Crystal; Space group; Theory; Result
Rb5Li6B11O22; C2; GGA-PBEsol; "unit-cell volume 1091 Å³; number of formula units Z 2; volume per atom 12.40 Å³"
rhombohedral PbHg₂MgTe₄; R3m; r²SCAN; unit-cell volume (hexagonal axes, 24 atoms) 908.4 Å³